Calculated properties

Within r2SCAN+SOC, ReB2-type RuB₂ is found to have a unit-cell volume (6 atoms) of 53.20 Å³.
Within r2SCAN meta-GGA, As2 Ca1 Ni2 Zr1 (P3̄m1) is found to have a volume of the unit cell (6 atoms) of 105.0 Å³ and a volume per atom of 17.50 Å³.
Within MS0, BePbGe2P4 (I-4) is found to have a cell volume V (Z = 2) of 343.3 Å³.
Co16Ni13 (I-43m) was studied in r2SCAN meta-GGA, where its conventional cell volume equals 628.1 Å³ and its number of atoms in the cell equals 58.
ordered HfZrGe₀.₅Si₀.₅ (C2) was studied in r2SCAN+D3(BJ)-ATM, where its cell volume V (12 atoms) equals 229.4 Å³.
Hf1 O6 Si2 (C222) was studied in DFT (PBEsol), where its volume of the conventional unit cell equals 305.2 Å³ and its number of atoms in the cell equals 18.
Within r2SCAN meta-GGA, As2 B1 Cs3 (C2/c) is found to have a cell volume of 873.1 Å³ and a number of formula units Z of 4.
Within DFT (PBEsol), B2 Ga1 P3 (P3m1) is found to have a unit-cell volume of 84.81 Å³ and a number of atoms in the cell of 6.
Within DFT (PBEsol), Cd1 Te2 Zn1 (P4̄m2) is found to have a cell volume V of 123.9 Å³ and a number of formula units Z of 1.
Within r2SCAN meta-GGA, Ca1 N2 Ti1 (I4̄2d) is found to have a unit cell volume of 228.8 Å³ and a number of formula units Z of 4.
Hf5 N6 Nb1 (C2/m) was studied in r2SCAN meta-GGA, where its volume of the conventional unit cell (24 atoms) equals 275.5 Å³ and its volume per atom equals 11.48 Å³.
fcc Pt was studied in SCAN, where its unit cell volume equals 59.66 Å³, its number of atoms in the cell equals 4 and its volume per atom equals 14.91 Å³.
F6 Rh1 Tl1 (R3̄) was studied in WC, where its unit cell volume (hexagonal axes, Z = 3) equals 331.1 Å³.
Al3 Co1 Ni2 Zr3 (P6̄2m) was studied in HSE06 hybrid DFT, where its unit cell volume equals 140.9 Å³, its number of formula units Z equals 1 and its volume per atom equals 15.66 Å³.
Ag1 In3 Sb3 (I4mm) was studied in DFT (PBEsol), where its volume of the conventional unit cell (14 atoms) equals 343.5 Å³.
Within BLYP, Ru1 Te1 Ti1 (F4̄3m) is found to have a volume of the conventional unit cell of 244.2 Å³ and a number of formula units Z of 4.
Within PBE+D3, Cu1 La1 S1 Te1 (P2₁/c) is found to have a volume of the unit cell (16 atoms) of 375.2 Å³.
ZrSiO4 (P21/m) was studied in DFT (PBEsol), where its conventional cell volume (12 atoms) equals 128.9 Å³ and its volume per atom equals 10.74 Å³.
Cu1 Pd1 Zr2 (P4/mmm) was studied in MS-PBEl, where its unit cell volume (4 atoms) equals 71.47 Å³.
Within r2SCAN meta-GGA, Al12 Ni1 Pt1 (P1̄) is found to have a cell volume V (Z = 1) of 211.4 Å³.
Within r2SCAN meta-GGA, SrNi2P2 (P4/nmm) is found to have a cell volume V (Z = 2) of 154.6 Å³.
Cs2 F6 La1 Rb1 (Fm3̄m) was studied in r2SCAN meta-GGA, where its unit cell volume equals 982.3 Å³ and its number of atoms in the cell equals 40.
Within rev-vdW-DF2, Hf3 S5 Te1 (R3) is found to have a unit cell volume (hexagonal axes) of 649.6 Å³ and a number of atoms in the cell of 27.
Within r2SCAN meta-GGA, ScAu6Si2 (P4/mmm) is found to have a volume of the conventional unit cell (9 atoms) of 157.9 Å³.
KFeF4 (Pmm2) was studied in DFT (PBE), where its cell volume V (Z = 3) equals 289.4 Å³ and its volume per atom equals 16.08 Å³.
Cu2 Ge1 S2 Te1 (Cc) was studied in r2SCAN+rVV10, where its unit cell volume (Z = 4) equals 494.2 Å³.
Al1 Sn3 (P6̄m2) was studied in SevenNet-l3i5 (machine-learned potential) (remark: doubtful: it relaxed to a cell whose proportions differ from the given one's by over 8%), where its conventional cell volume (4 atoms) equals 100.8 Å³ and its volume per atom equals 25.21 Å³.
Within PET-OMAD-S (machine-learned potential), Nb₂CS MAX phase (P6₃/mmc) is found to have a volume of the unit cell (Z = 2) of 107.0 Å³.
Ag2 Cd1 Se2 Si1 Te2 (Fmm2) was studied in HSE06 hybrid DFT, where its conventional cell volume equals 919.1 Å³, its number of formula units Z equals 4 and its volume per atom equals 28.72 Å³.
Within r2SCAN meta-GGA, Cu1 Pd1 Zn2 (P4/mmm) is found to have a volume of the unit cell of 53.16 Å³ and a number of formula units Z of 1.
Gd1 O4 Sr1 (Cm) was studied in MACE-MPA-0 (machine-learned potential), where its unit cell volume equals 187.5 Å³ and its number of formula units Z equals 2.
Within PET-MAD-S 1.6 (machine-learned potential), Al1 As1 Ga3 N3 (P3m1) is found to have a unit cell volume of 216.8 Å³ and a number of formula units Z of 2.